Simulation summary

wurtz-stannite Cu2MgSiS4 by DFT (r2SCAN) -> elastic stiffness C44 26.9 GPa, elastic stiffness C55 27.7 GPa, elastic stiffness C66 29.7 GPa
YCo2Ge2 (I4/mmm, #139) by DFT (r2SCAN) -> elastic stiffness C11 214 GPa, elastic stiffness C12 57.6 GPa, elastic stiffness C13 89.1 GPa, elastic stiffness C33 208 GPa, elastic stiffness C44 80.9 GPa, elastic stiffness C66 77.7 GPa
YAg(CO3)2 (C2/c, #15) by DFT (r2SCAN) -> elastic stiffness C46 6.0 GPa
TeO2 (Fdd2) by DFT (r2SCAN) -> elastic stiffness C11 48.2 GPa, elastic stiffness C12 37.1 GPa, elastic stiffness C13 23.8 GPa, elastic stiffness C22 145 GPa, elastic stiffness C23 16.1 GPa, elastic stiffness C33 41.4 GPa
Co6OF11 (Amm2, #38) by r²SCAN+U -> elastic stiffness C44 6.7 GPa, elastic stiffness C55 42.8 GPa, elastic stiffness C66 40.7 GPa
ordered ScHf0.5Zr0.5As2 (P2/m, #10) by DFT (r2SCAN) -> elastic stiffness C44 89.2 GPa, elastic stiffness C55 88.3 GPa, elastic stiffness C66 70.0 GPa, elastic stiffness C15 -28.9 GPa, elastic stiffness C25 29.2 GPa, elastic stiffness C35 0.2 GPa
Gd2Si2O7 (P21/c, #14) by DFT (r2SCAN) -> elastic stiffness C46 -32.3 GPa
Cs4U(SCN)8 (P4/n, #85) by r²SCAN+rVV10 -> elastic stiffness C16 -1.0 GPa
Sr3Ca4Au4 (Immm, #71) by DFT (r2SCAN) -> elastic stiffness C44 11.3 GPa, elastic stiffness C55 13.2 GPa, elastic stiffness C66 19.7 GPa
C10H8N14Zn (P-1) by r²SCAN+rVV10 -> elastic stiffness C44 9.7 GPa, elastic stiffness C55 5.6 GPa, elastic stiffness C66 4.3 GPa, elastic stiffness C14 -3.1 GPa, elastic stiffness C15 1.7 GPa, elastic stiffness C16 -1.2 GPa
SrYCuTe3 (P21/m, #11) by r²SCAN+rVV10 -> elastic stiffness C11 54.4 GPa, elastic stiffness C12 28.4 GPa, elastic stiffness C13 33.5 GPa, elastic stiffness C22 92.0 GPa, elastic stiffness C23 21.2 GPa, elastic stiffness C33 63.8 GPa
La2Fe2Si2C (C2/m, #12) by DFT (r2SCAN) -> elastic stiffness C44 58.2 GPa, elastic stiffness C55 37.6 GPa, elastic stiffness C66 55.5 GPa, elastic stiffness C15 -2.8 GPa, elastic stiffness C25 2.6 GPa, elastic stiffness C35 -30.6 GPa